Computed values

r²SCAN+U gives Ba₂MnNbO₆ in C2/c, No. 15 a mean onsite force constant of the barium atoms of 120 N/m, a mean onsite force constant of the manganese atoms of 258 N/m, a mean onsite force constant of the niobium atoms of 442 N/m and a mean onsite force constant of the oxygen atoms of 164 N/m.
r²SCAN+rVV10 gives starkeyite (MgSO₄·4H₂O) a per-atom electron population of the occupied H(1s) states of 0.4, a band center ε_1s − E_VBM of occupied H states of -6.60 eV, a per-atom electron population of the occupied S(3p) states of 1.2, a band center ε_3p − E_VBM of occupied S states of -5.75 eV, a per-atom electron population of the occupied O(2p) states of 5.0 and a band center ε_2p − E_VBM of occupied O states of -2.98 eV.
r²SCAN+rVV10 predicts that melt-quenched amorphous Si₀.₈₁₈N₀.₁₈₂:H (34 at.% H, density 2.168 g/cm³) (remark: a learned potential made the glass; this method failed its lab check; its conductivities tend to be low) has a thermal conductivity at 600 K from Allen-Feldman theory of 0.660 W/mK.
r2SCAN predicts that Yb3ScO6 in R-3 has a saturation magnetization of 0.26 T.
r2SCAN predicts that CuAuF₄ in I4/mcm, No. 140 has a DOS at EF of 0.27 per eV per atom.
r2SCAN gives the XPS Sr 3d signal of SrNi₂S₄ in P2₁/m, No. 11 (reference: strontium, in space group 225) an electron binding energy with the valence band edge Ev taken as zero of 133.29 eV, a core-level shift of -0.91 eV, an initial-state component of the XPS chemical shift of -1.85 eV and a final-state contribution to the core-level shift of 0.95 eV.
r2SCAN predicts that Sr₂Ni₅Ge₄ in Fmmm, No. 69 has a distance between the nearest nickel and germanium atoms of 2.35 Å and a distance between the nearest strontium and germanium atoms of 3.22 Å.
r²SCAN+rVV10 gives LiBaLaTe₃ in Cmcm, No. 63 a size of the Ba NMR quadrupolar coupling CQ of 22.3 MHz, a Ba NQR frequency ν_NQR (highest line) of 11.5 MHz, a principal component of the electric field gradient at the lanthanum site of 1.43 ×10²¹ V/m², an EFG asymmetry (La) of 0.47, a size of the La NMR quadrupolar coupling CQ of 7.14 MHz and a La NQR frequency ν_NQR (highest line) of 1.49 MHz.
r2SCAN predicts that SrMg₂WN₄ in Pmn2₁, No. 31 has a centroid of the Sr-projected phonon DOS of 142 1/cm, a centroid of the Mg-projected phonon DOS of 308 1/cm, a centroid of the W-projected phonon DOS of 200 1/cm and a centroid of the N-projected phonon DOS of 524 1/cm.
BEEF-vdW gives PtTe₂ in Pnnm, No. 58 a density of states N(E) averaged over approximately EF ± 0.2 eV of 0.673 states/eV per atom.
r²SCAN + spin-orbit coupling predicts that positive charge carriers (holes) in Cs₂Te₂ in Pbam, No. 55 (remark: The undoped crystal's own electrons and holes change the coefficient by 10 μV/K or more up to 10¹⁸ per cm³ at 900 K, and the second set's often at heavier doping and lower temperature too. Those values hang on the gap, and on giving electrons and holes the same relaxation time. r2SCAN usually makes a gap too narrow. HSE06 gives these bands a gap of 1.74 eV) has a Seebeck coefficient (1e+18 cm⁻³ doping, 600 K) of 651 uV/K, a Seebeck coefficient (1e+19 cm⁻³ doping, 600 K) of 454 uV/K, a Seebeck coefficient (1e+20 cm⁻³ doping, 600 K) of 268 uV/K and a Seebeck coefficient (1e+21 cm⁻³ doping, 600 K) of 132 uV/K.
r2SCAN gives MgHgSnPbP₄ in I4̄, No. 82 an average volume per atom of 26.0 Å^3/atom.
r2SCAN gives Sc₂MnPt₉ in I4/mmm, No. 139 (I4/mmm order with 67% unlike pairs) (remark: not the ground state) a density of states N(E) averaged over approximately EF ± 0.4 eV of 0.710 states/eV per atom, a spin polarization near EF of 11.55 %, a maximum local spin moment of 4.242 Bohr magnetons and a relative energy E_rel (reference: P4/mmm ordering) of 10.72 meV/atom.
r²SCAN+rVV10 gives holmium monosulfide (100) on top of bismuth ferrite (112̄0) (remark: this method failed a lab check: work of separation) an interfacial work of separation of 2.99 J/m².
LAK predicts that NaH3Se2O6 in P21/c (on the r2SCAN structure) has a calculated lowest direct bandgap of 4.96 eV. Measurements on it find an optical gap of 4.95 eV (α, single crystal, 293 K, optical absorption edge).
r²SCAN+rVV10 predicts that C₁₁H₈Br₂N₄ in Cc, No. 9 has a convex hull distance ΔE_hull of 331 meV/atom, an atomisation energy per atom of 4.99 eV per atom and a ρ_calc of 2.09 g/cm³.
PBEsol+DMFT gives Ir incorporated on the Co sublattice (Ir(Co)) (next to 9 Co and 3 Ni) in Co₄Pd₂Ni in R3m, No. 160 (25% Ir) a largest paramagnetic-state d-shell local moment at long times of 1.621 Bohr magnetons and a largest unscreened (instantaneous) d-shell local moment of 1.890 Bohr magnetons.
r2SCAN gives Ga₂(HPO₃)₃ in P6₃/m, No. 176 (at 300 K) a median heat-carrier speed in the most thermally conductive direction of 2.8 km/s and a median τ of heat-carrying phonons along the κ_max direction of 8.8 ps.
r2SCAN predicts that CsRbCdF₄ in I4mm, No. 107 has a distance between the nearest cadmium and fluorine atoms of 2.20 Å, a distance between the nearest cesium and fluorine atoms of 2.84 Å and a distance between the nearest rubidium and fluorine atoms of 2.89 Å.
r2SCAN predicts that AlB₂ in P6/mmm, No. 191 has a ρ_calc of 3.19 g/cm³, an E_compound − E_competing phases of 18 meV/atom, an atomisation energy per atom of 5.36 eV per atom and a density of states at the Fermi level of 0.12 per eV per atom. In experiments on AlB2 (P6/mmm), the density is 3.17 g/cm³ (hexagonal, X-ray density).
r²SCAN+rVV10 gives Tl₃AsSe₃ in R3m, No. 160 a ⟨q_Bader⟩(Tl) of 0.51 e, a ⟨q_Bader⟩(As) of 0.46 e and a ⟨q_Bader⟩(Se) of -0.66 e.
r2SCAN gives ordered Zr₀.₅Ti₀.₅Ir in Cmcm, No. 63 a distance between the nearest titanium and iridium atoms of 2.58 Å and a distance between the nearest zirconium and iridium atoms of 2.76 Å.
PBEsol gives TaCoNi₂ in Amm2, No. 38 (+3% biaxial strain in the (001) plane, other dimensions held) a density of states N(E) averaged over approximately EF ± 0.2 eV of 0.457 states/eV per atom, an energy difference ΔE with respect to the unstrained lattice of 35.65 meV/atom and a half-trace of the in-plane stress tensor (compression negative) of 15.23 GPa.
r²SCAN+U+rVV10 gives Rb2MnGeBr6 in Fm-3m a convex hull distance ΔE_hull of 36 meV/atom and a ρ_calc of 4.10 g/cm³.